Computed values

With SevenNet-l3i5 (machine-learned potential), we obtain for ordered Sc₂Al₀.₅In₀.₅Si₂ (P4/m, no. 83) a unit cell volume (10 atoms) of 181.6 Å³.
With DFT-LDA, we obtain for Cs2SiH6 (Fm-3m) a volume of the unit cell of 551.7 Å³, a number of atoms in the cell of 36 and a volume per atom of 15.32 Å³.
With HSE06 hybrid DFT, we obtain for lithium trihydrogen selenite (Pc, no. 7) a unit cell volume of 275.3 Å³ and a number of formula units Z of 2.
With r2SCAN+rVV10, we obtain for MgAl2Se4 (P2) a unit cell volume of 163.5 Å³, a number of atoms in the cell of 7 and a volume per atom of 23.36 Å³.
Calculations on Ba6HfSn5O18 (P-3m1) with HSE06 hybrid DFT yield a unit-cell volume of 422.7 Å³ and a number of formula units Z of 1.
Calculations on yttrium indium selenide (YInSe₃) (R3m, no. 160) with DFT-LDA yield a unit cell volume (hexagonal axes, 15 atoms) of 402.3 Å³.
With r2SCAN meta-GGA, we obtain for PtMn3B2 (Fmm2) a unit cell volume of 260.5 Å³ and a number of atoms in the cell of 24.
With r2SCAN+rVV10, we obtain for Tl₃TeCl (C2/m, no. 12) a volume of the unit cell (Z = 4) of 656.4 Å³.